DFT results

Crystal  Space group  System  Method  Remark  Result
MgAs2S4  C2/m  -  r2SCAN+rVV10  -  elastic constant (C44) 18.9 GPa; elastic constant (C55) 19.3 GPa; elastic constant (C66) 33.6 GPa; elastic constant (C15) 6.9 GPa; elastic constant (C25) -4.7 GPa; elastic constant (C35) 1.9 GPa
BiFeO4  I41md  -  Meep, on r2SCAN+U with the gap of HSE06  -  wire-grid extinction ratio at 365 nm 8.4 dB; wire-grid transmittance at 365 nm 81 %
InSbO4  P21/c  In vacancy, in the growth that favours it most  r2SCAN with HSE06 band edges  -  formation energy with Fermi level at valence band top (charge +3) 4.93 eV; formation energy with Fermi level at valence band top (charge +2) 4.73 eV; formation energy with Fermi level at valence band top (charge +1) 5.37 eV; formation energy with Fermi level at valence band top (charge 0) 6.64 eV; formation energy with Fermi level at valence band top (charge -1) 8.07 eV; formation energy with Fermi level at valence band top (charge -2) 9.68 eV
barium uranate (BaUO4)  Pbcm  -  r²SCAN  -  highest phonon frequency 812 cm-1; highest longitudinal phonon frequency at gamma 812 cm-1; mean phonon frequency 282 cm-1; Debye temperature of the mean phonon frequency 541 K; widest phonon gap 62 cm-1; zero point energy 52.4 meV/atom
Sm2Ti2O5S2  I4/mmm  hydrogen interstitial (H_i), in the growth that favours it most  r2SCAN with HSE06 band edges  further charges may be stable  formation energy with Fermi level in mid gap 0.94 eV
Ba2CdB6O12  R-3  -  r²SCAN  without LO-TO splitting  highest zone-center phonon frequency 1535 cm-1
La5CuAg4  P4/mmm  -  r²SCAN  -  colour CIELAB (L*) 77; colour CIELAB (a*) -5; colour CIELAB (b*) 4; colour CIELAB (C*) 7
W2NCl8  P-1  -  r2SCAN+U+rVV10 shifted to the HSE06 gap  -  refractive index at long wavelengths 2.36; electronic permittivity 5.55; refractive index at 589 nm 2.91; birefringence at long wavelengths 0.212; birefringence at 589 nm 1.046; onset of direct absorption at 1 per μm 1.28 eV
ordered AgI0.25Br0.5Cl0.25  I-42m  -  r2SCAN+rVV10  -  energy above hull 67 meV/atom; cohesive energy 2.69 eV/atom; density 5.25 g/cm³; formation energy with spin-orbit coupling -0.378 eV/atom
AgCu2TiS4  I-42m  -  HSE  -  sizes of the largest moments within atomic spheres (Cu) 0.17 μB; sizes of the largest moments within atomic spheres (S) 0.11 μB
La2NiCoO6  R-3  -  r2SCAN+U shifted to the HSE06 gap  -  refractive index at 589 nm (across c) 3.27; refractive index at 589 nm (along c) 3.10
BeSnSb2  I-42d  -  HSE06+SOC  -  undoped Seebeck coefficient (a, 300 K) -72 μV/K; undoped Seebeck coefficient (a, 600 K) -62 μV/K; undoped Seebeck coefficient (a, 900 K) -49 μV/K; undoped Seebeck coefficient (c, 300 K) 365 μV/K; undoped Seebeck coefficient (c, 600 K) 282 μV/K; undoped Seebeck coefficient (c, 900 K) 237 μV/K
delafossite CuRhO2  -  oxygen-site nitrogen (NO), in the growth that favours it most  r2SCAN with HSE06 band edges  -  formation energy with Fermi level at valence band top (charge -1) 3.04 eV
RbMnP2S7  C2  -  r2SCAN+rVV10  -  electrons per atom (filled shells, Rb 4p) 6.0; band centre from the Fermi level (filled shells, Rb 4p) -10.88 eV; electrons per atom (filled shells, Mn 3d) 5.3; band centre from the Fermi level (filled shells, Mn 3d) -3.43 eV; electrons per atom (filled shells, P 3p) 2.8; electrons per atom (filled shells, S 3p) 4.6
YbHgPb  P6_3/mmc  -  r²SCAN  -  plasma frequency 5.02 eV; rms Fermi velocity 5.98 ×10⁵ m/s; resistivity times mean free path 12.6 ×10⁻¹⁶ Ω m²; lowest plasma frequency 5.00 eV; highest plasma frequency 5.02 eV; resistivity times mean free path along best axis 11.3 ×10⁻¹⁶ Ω m²
Ti8Co7Ir  I4/mmm  at 16 GPa  r²SCAN  -  lattice constant a 8.283 Å; lattice constant c 5.850 Å; density 8.173 g/cm³; mean distance to the nearest neighbour 2.511 Å; shortest distance from Ti to its first shell of neighbours 2.498 Å; longest distance from Ti to its first shell of neighbours 2.975 Å